{"compound": "Ba₂Mg₃In₅(0 0 1)", "space_group": "P4̄m2", "system": "terminated by a half layer of Ba, with In beneath", "method": "r2SCAN", "work function Φ [eV]": 2.36}